Simulation summary

BaSiAs2 (I-42d), temperature: 600, bands: hse06, carriers: holes, doping: 19 by perturbation theory (r²SCAN) -> AMSET input high-frequency relative permittivity 10.0
BiOF (001) covered by PdCu3 (100) by r²SCAN+rVV10 with HSE06 band edges (remark: this method failed a lab check: a barrier's change between two metals on one substrate) -> p-type SBH 3.22 eV
Pb2Ta2O7 (Ima2) by HSE06 -> theoretical direct gap E_g^dir 3.65 eV, theoretical E_g^SOC 3.35 eV
Sr2ZnScO5 (Cmc2_1) by r2SCAN -> local magnetic moment on Zn 0.08 Bohr magnetons